DFT results

| formula | space group | system | functional | remark | result |
|---|---|---|---|---|---|
| Y2Ni4CuGe3 | P-4m2 | - | r2SCAN | - | ħω_p 4.17 eV; rms band velocity at the Fermi level 4.05 ×10⁵ m/s; resistivity–mean free path product (ρλ) 12.0 ×10⁻¹⁶ Ω m²; smallest intraband plasma frequency 3.57 eV; ω_p,max 4.43 eV; electrical resistivity times electron mean free path (ρ·λ) for transport along the best axis 10.5 ×10⁻¹⁶ Ω m² |
| Cr5Al2CN2 | R-3m | spin-unpolarized | HSE06 | - | density of states within about 0.4 eV of the Fermi energy 0.656 states/eV per atom |
| Ni20Ga3B6 | Fm-3m | - | r2SCAN | - | unscreened free-electron (Drude) plasma energy 2.98 eV; ħω of the lowest plasmon 19.56 eV; −ε′/ε″ (633 nm) 0.30; solar energy absorption of an opaque layer 38 %; VLT (10 nm film) 29 %; ⟨ε_2^inter⟩ (800–2500 nm) 57 |
| PdAs2 | Pa-3 | - | r2SCAN | - | 300 K resistivity of 8-nm-wide square nanowires calculated with the r²SCAN functional 109.7 μΩ-cm |
| La3BiNSe | P21/m | - | HSE06 | - | computed band gap 0.00 eV |
| Ni8Ru | I4/mmm | - | r2SCAN | - | principal component of the electric field gradient at the ruthenium site -0.65 ×10²¹ V/m²; EFG asymmetry (Ru) 0.00; absolute value of eQV_zz/h at the ruthenium nucleus 7.28 MHz; max. NQR freq. (Ru) 2.18 MHz |
| Ti4C3 | R-3m | - | r2SCAN | - | volume-specific absorption cross-section σ_abs/V of a small sphere in H₂O (400–700 nm) 13 μm²/μm³; volume-specific absorption cross-section σ_abs/V of a small sphere in H₂O (700–1350 nm) 5.5 μm²/μm³ |
| (110) FePt4Zn surface | P4/mmm | 5.8 Å thin film | PBEsol | - | density of states within about 0.2 eV of the Fermi energy 0.952 states/eV per atom; spin polarisation of the electronic states near the Fermi level -13.77 %; maximum atom-resolved spin moment 3.245 Bohr magnetons |
| Al2Sn2Se5 | C2/m | - | r2SCAN+rVV10 | - | E_hull 134 meV atom⁻¹; atomization energy per atom 3.74 eV per atom; density ρ 4.35 g/cm³; SOC-corrected formation energy -0.630 eV per atom |
| Ca5B3N6 | Im-3m | - | r2SCAN+rVV10 | - | density ρ 2.68 g/cm³; decomposition energy ΔE_d (compound minus competing phases) 36 meV atom⁻¹; atomization energy per atom 5.51 eV per atom; N(E_F) 0.37 per eV per atom |
| Rh2O3(II)-type Ga2O3 | - | tin substituting for gallium, at the chemical potential limit most favorable to the defect | r2SCAN with HSE06 band edges | - | E_form at the VBM (q = +1) -2.12 eV; E_form at the VBM (q = 0) 2.17 eV |
| (110) TiTaN2 surface | P4/mmm | outermost layer TiTaN2, subsurface TiTaN2 | r2SCAN | - | half the trace of the surface stress tensor (tensile positive) 5.8 N/m |
| Ba4InI2Br | P2/m | - | r2SCAN+rVV10 | - | number of 5p electrons per barium atom in filled states 6.0; centre of gravity of the occupied Ba 5p states with respect to the Fermi energy -14.78 eV; number of 5s electrons per indium atom in filled states 1.6; centre of gravity of the occupied In 5s states with respect to the Fermi energy -4.69 eV; number of 5p electrons per indium atom in filled states 3.7; centre of gravity of the occupied In 5p states with respect to the Fermi energy -0.57 eV |
| Y6Ag2Ge | P-62m | - | r2SCAN | metallic, and in good metals electrons carry most of the heat | B/G ratio 3.31; longitudinal sound velocity v_L 3.83 km s⁻¹; transverse speed of sound 1.78 km s⁻¹; v_m 2.00 km s⁻¹; Debye characteristic temperature 198 K; minimum lattice thermal conductivity 0.46 W/m·K |
| Ba4Mg | I4/mmm | - | r2SCAN | - | atomization energy per atom 2.00 eV per atom; density ρ 3.30 g/cm³ |
| Sr2TeBr2 | R-3m | neutral Te-on-Br antisite, 35-atom cell, from the pure elements | r2SCAN+D3(BJ) | - | energy of formation 3.14 eV |
| C13H11ClCuN3 | Cmc21 | - | r2SCAN+rVV10 | - | E_hull 166 meV atom⁻¹; atomization energy per atom 5.12 eV per atom; density ρ 1.80 g/cm³ |
| BaCa2LaPd | P4/mmm | - | r2SCAN | - | mean Bader effective charge Q_B of Ba 0.60 e; mean Bader effective charge Q_B of Ca 1.13 e; mean Bader effective charge Q_B of La 0.04 e; mean Bader effective charge Q_B of Pd -2.90 e |
| triplite-type Cd2(PO4)F | - | - | r2SCAN | - | m_h* along b 2.0 mₑ; effective mass of holes at 7° to the c-axis 3.9 mₑ; hole effective mass at 7° from the normal to the bc plane 7.9 mₑ |
| BaSeF | C2/m | - | r2SCAN+rVV10 | - | m_h* along b 0.98 mₑ; hole effective mass at 5° from the normal to the bc plane 8.9 mₑ; effective mass of holes at 5° to the c-axis 34 mₑ |
| Li4CdAl3 | P-4m2 | - | r2SCAN | - | number of 4d electrons per cadmium atom in filled states 9.9; centre of gravity of the occupied Cd 4d states with respect to the Fermi energy -9.30 eV; number of 3p electrons per aluminum atom in filled states 2.9; centre of gravity of the occupied Al 3p states with respect to the Fermi energy -2.54 eV |
| LiNbS2 | P-6m2 | - | vdW-DF-C09 | without LO-TO splitting | maximum zone-center phonon frequency (no LO-TO splitting) 408 cm^-1 |
| CaNb3O6 | Immm | - | r2SCAN | - | rigidity modulus 95 GPa; elastic modulus 244 GPa |
| Rb4Ce3PaS8 | R-3m | - | r2SCAN+rVV10 | - | ħω_p 0.82 eV; rms band velocity at the Fermi level 1.31 ×10⁵ m/s; resistivity–mean free path product (ρλ) 113 ×10⁻¹⁶ Ω m²; smallest intraband plasma frequency 0.79 eV; ω_p,max 0.89 eV; electrical resistivity times electron mean free path (ρ·λ) for transport along the best axis 112 ×10⁻¹⁶ Ω m² |